DFT results

Within r2SCAN, Sr2CeO4 (space group Pbam) is found to have a vibrational Helmholtz energy A_vib at 50 K of 48 meV atom⁻¹, a vibrational Helmholtz energy A_vib at 100 K of 45 meV atom⁻¹, a vibrational Helmholtz energy A_vib at 200 K of 33 meV atom⁻¹, a vibrational Helmholtz energy A_vib at 298 K of 11 meV atom⁻¹, a vibrational Helmholtz energy A_vib at 600 K of -94 meV atom⁻¹ and a vibrational Helmholtz energy A_vib at 1000 K of -293 meV atom⁻¹.